First-principles data

According to HSE06@PBE, NaInO$_2$ in R$\bar{3}$m has a computed band gap of 3.52 eV. As measured, it has a band gap of 3.9 eV (powder).
At the DFT (LDA) level, Ta$_3$Ru$_2$Ga in P4/mmm (remark: doubtful: it includes the strain energy of another functional's geometry) shows a formation energy from the elements of -0.21 eV/atom.
At the DFT-PBE level, CsAgSe in P6$_3$/mmc shows a crystal density of 5.27 g/cm³, a formation energy with respect to competing phases of 13 meV/atom and an atomisation energy per atom of 2.65 eV/atom.
According to PET-OMat-S (machine-learned potential), wurtzite BN (under biaxial strain of -0.8% in the (11$\bar{2}$0) plane) has an E$_{strain}$ of 2.382 meV/atom and a mean biaxial stress (tension positive) of -8.182 GPa.
At the DFT (r2SCAN) level, NaIr$_2$P$_2$ in P3$_1$21 shows an atomic volume of 17.5 Å3/atom.
According to r2SCAN+rVV10, Ga$_2$GeO$_5$ in Pnnm has a crystal density of 4.98 g/cm³, a formation energy with respect to competing phases of 38 meV/atom and an atomisation energy per atom of 5.06 eV/atom. Experiment gives it a density of 4.98 g/cm³.
According to PET-MAD-S 1.6 (machine-learned potential), K2CaMgF6 in Fm-3m has a formation energy from the elements of -3.66 eV/atom.
At the DFT (r2SCAN) level, Nb$_5$B$_8$F$_2$ in Immm shows a spin polarization of the current (negative for minority spin) of 0.0 %.
According to PET-MAD-S 1.6 (machine-learned potential), the ordered Hg$_{0.5}$Zn$_{0.5}$S (11$\bar{2}$0) surface in P3m1 (film 7.9 angstroms in thickness) has a surface energy σ of 0.26 J/m^2.
According to r2SCAN+rVV10, RbTaTe3 in P63/mmc has an atomic volume of 34.1 Å3/atom.
At the DFT-PBE level, TiSiC$_2$ in R3m shows a lowest optical phonon frequency at Γ (imaginary shown as negative) of 169.7 1/cm, an average high-frequency dielectric constant of 13.10 and a mean long-wavelength refractive index of 3.619.
At the DFT-PBE level, KBa$_2$MnTe$_4$Br in I4/mcm shows a maximum on-site magnetic moment of 3.06 μ_B, a μ_0M_s of 0.00 T and a ferromagnetic stabilization energy relative to the lowest competing magnetic order of -26 meV per magnetic atom.
At the DFT-PBE level, D022 VAl$_3$ (uniaxial ε_[110] = -2.4%, ε$_⊥$ = 0) shows a lowest optical phonon frequency at Γ (imaginary shown as negative) of 219.9 1/cm.
At the a learned potential, on a structure that the potential relaxed and DFT didn't level, BaPtC$_3$ in P6/mmm shows a volume of the MLFF-optimized structure without DFT optimization of 15.97 Å3/atom, a formation energy from a machine-learning potential on its own relaxed structure without DFT relaxation of -0.314 eV/atom and a MLP-predicted formation energy with respect to competing phases for a structure relaxed by the MLP only, without DFT of 24 meV/atom.
According to vdW-DF-cx, HfPtSi in F$\bar{4}$3m (under biaxial strain of +0.75% in the (111) plane) has an E$_{strain}$ of 2.038 meV/atom and a mean biaxial stress (tension positive) of 2.318 GPa.
According to r2SCAN+U, MnCr$_2$O$_8$ in P$\bar{1}$ has an atomic volume of 13.6 Å3/atom.